- MnOF2 (space group P21/c): DFT-r2SCAN net magnetic moment μ 0.00 Bohr magnetons per atom
- double perovskite Sr2CrTaO6: r²SCAN+U (remark: has imaginary modes; without LO-TO splitting) highest optical phonon frequency at Γ 869 cm-1
- Sc3CuSi3 (space group C2/m): DFT-r2SCAN interband ε_2 at 3 eV 13, interband ε_2 at 5 eV 10
- amorphous Si49B36Ti15 oxide: r²SCAN+rVV10 (remark: a learned potential made the glass) mass per unit volume 2.275 g cm⁻³, elastic modulus 48.580 GPa, mean coordination of the cations 3.725, mean nearest-neighbour bond distance 1.582 angstrom, ΔE_f -2.859 eV per atom